Calculated properties

According to r2SCAN with spin–orbit coupling, TaV2Fe3 (P4/mmm) has a Ta orbital moment for magnetization along the c axis of -0.005 Bohr magnetons, a V orbital moment for magnetization along the c axis of -0.018 Bohr magnetons and a local orbital moment on V for spin quantisation along the a axis of -0.026 Bohr magnetons.
According to r2SCAN with spin–orbit coupling, Hf2MnCo6 (Fmmm) has a Hf orbital moment for magnetization along the c axis of -0.024 Bohr magnetons.
According to r2SCAN with spin–orbit coupling, ZnMnO3 (C2/m) has a Mn orbital magnetic moment (spin quantization axis along [1 0 0.13]) of -0.015 Bohr magnetons.
According to r2SCAN with spin–orbit coupling, VMnRu4Si2 (R-3m) has a V orbital moment for magnetization along the c axis of -0.008 Bohr magnetons and a local orbital moment on V for spin quantisation along the a axis of -0.008 Bohr magnetons.
At the r2SCAN with spin–orbit coupling level, Sr2MnN2 (C2/m) shows a Mn orbital moment for magnetization along the b axis of -0.016 Bohr magnetons.
According to r2SCAN with spin–orbit coupling, HfMnSi (Pnma) has a local orbital moment on Hf for spin quantisation along the a axis of -0.008 Bohr magnetons.
According to r2SCAN with spin–orbit coupling, ZrCr2 (Cmcm) has a local orbital moment on Zr for spin quantisation along the a axis of -0.006 Bohr magnetons and a Zr orbital moment for magnetization along the c axis of 0.000 Bohr magnetons.
At the r2SCAN with spin–orbit coupling level, Ti2MoFe (P4/mmm) shows a local orbital moment on Fe for spin quantisation along the a axis of 0.050 Bohr magnetons.
At the r2SCAN with spin–orbit coupling level, CrFe2C (Pnma) shows a local orbital moment on Cr for spin quantisation along the a axis of -0.011 Bohr magnetons and a Fe orbital moment for magnetization along the c axis of 0.039 Bohr magnetons.
According to r2SCAN with spin–orbit coupling, NbMnRuSn (F-43m) has a local orbital moment on Ru for spin quantisation along the a axis of -0.002 Bohr magnetons.
According to r2SCAN with spin–orbit coupling, Ti2Co3Si (P6_3/mmc) has a Ti orbital moment for magnetization along the c axis of -0.001 Bohr magnetons.
At the r2SCAN with spin–orbit coupling level, TaCr3Al2C2 (P3m1) shows a m_orb(Ta) for M ∥ [1 2 −2] of 0.001 Bohr magnetons.